Simulation summary

TlCaBr3 in Cmcm was studied in r2SCAN, where its electronic permittivity equals 3.68, its lowest optical vibration equals 27 cm⁻¹ and its top vibration frequency equals 241 cm⁻¹.

Within HSE03, TiPdSi in F-43m (in the unit cell of HfPdSi) is found to have a calculated band gap of 0.85 eV.

Within r2SCAN, Fe3Ni in P4_2/mmc is found to have a volume of 11.6 Å³ per atom.

Within LAK, BeHgS2 in R3m is found to have a hole mass (harmonic mean over directions) of 0.460 m_e.